At the HSE06 level, Ru2LaSiAs [I4mm] (under 4 GPa) shows a lowest optical phonon frequency at Γ (imaginary shown as negative) of 129.5 cm^-1.
According to GGA-PBEsol, YLa3O8 [Cm] has a static dielectric constant ε_0 of 15.8.
At the r2SCAN+rVV10 level, C10H10N2 [Fdd2] shows a hole effective mass along the c axis of 0.62 m_e.
According to GGA-PBEsol, ordered Cs0.5K0.5AuCl4 [C2] (m/n superlattice, m = 1, n = 1) has a cell volume per atom of 29.6 Å^3/atom.